First-principles data

Formula; Space group; Theory; Result
rhombohedral Al3InBAs5; R3m, No. 160; GFN1-xTB (tight binding); unit-cell volume (hexagonal axes, Z = 3) 621.2 Å³
Fe7Ni2; P-31m; r2SCAN+rVV10; unit-cell volume (9 atoms) 104.7 Å³
orthorhombic Sc-Al-Rh compound ScAlRh2; Immm, No. 71; PBEsol; unit-cell volume (8 atoms) 116.5 Å³
rhombohedral Al2C3N6; R-3c, No. 167; SevenNet-l3i5 (machine-learned potential); "unit-cell volume (hexagonal axes) 724.8 Å³; number of atoms in the cell 66"
trigonal CsRuP2O8; P-3m1, No. 164; r2SCAN; "unit-cell volume 200.9 Å³; number of formula units Z 1; volume per atom 16.74 Å³"
CdZn3Se3Te; Pmm2; PET-OMAD-S (machine-learned potential); "unit-cell volume 201.1 Å³; number of formula units Z 1; volume per atom 25.13 Å³"
tetragonal NiPtTaO6 (nickel platinum tantalum oxide); P4_2nm, No. 102; r2SCAN+U; "unit-cell volume (Z = 2) 198.4 Å³; volume per atom 11.02 Å³"
orthorhombic Ag-In-Au compound Ag6InAu; Pmm2, No. 25; r2SCAN; "unit-cell volume (8 atoms) 142.4 Å³; volume per atom 17.80 Å³"